HSE gives monoclinic C₁₁H₁₀N₂O₃ (space group P2₁/m) a calculated energy gap of 2.73 eV.
r2SCAN with HSE06 band edges predicts that the H interstitial in Aurivillius-phase SrBi₂Ta₂O₉ (space group Cmc2₁) (in the growth regime where the defect forms most readily) (remark: further charges may be stable) has a formation energy E_f of the defect with charge -1 for a Fermi level at the top of the valence band of 5.39 eV.